First-principles data

We ran r2SCAN on CsRbH2Cl4 (I422) and found that its static dielectric constant is 8.